Simulation summary

According to GGA-PBEsol, TaVGe₂Si₂ [C2/m] has a conventional cell volume of 172.1 Å³, a number of atoms in the cell of 12 and a volume per atom of 14.34 Å³.

At the r²SCAN level, HfTi₂SiO₈ [Pmmm] shows a conventional cell volume of 124.5 Å³ and a number of atoms in the cell of 12.

According to SevenNet-l3i5 (machine-learned potential), WGe2 [I4/mmm] has a conventional cell volume of 92.69 Å³ and a number of formula units Z of 2.

According to r²SCAN, Fe₂Co₂N [P4/mmm] has a conventional cell volume (5 atoms) of 52.85 Å³ and a volume per atom of 10.57 Å³.